First-principles data

Q: What does r2SCAN meta-GGA give for Cu2O3Si (Cmc21)?
A: The DOS effective mass md* of the conduction band is 0.81 m0, the effective conduction band density of states (300 K) is 1.8e+19 cm⁻³, the ΔE to next CB is 1.73 eV, the effective mass of holes is 2.1 m0, the valence band DOS mass is 2.9 m0 and the valence band effective density of states Nv at 300 K is 1.2e+20 cm⁻³.

Task: estimate the r2SCAN meta-GGA result for Na6WP4 (P63mc) (at 600 K).
Answer: frequency at 50% cumulative lattice thermal conductivity for 100 nm grains 42 cm-1 and frequency at 90% cumulative lattice thermal conductivity for 100 nm grains 109 cm-1

Task: estimate the r2SCAN meta-GGA result for Al72La23Pt (P-6m2).
Answer: formation energy from the elements -0.44 eV/atom

Q: What does r2SCAN+rVV10 give for CaCl5LiNa2 (Cmc21)?
A: The minimum lithium–chlorine bond distance d_min is 2.28 Å, the minimum calcium–chlorine bond distance d_min is 2.67 Å and the minimum sodium–chlorine bond distance d_min is 2.77 Å.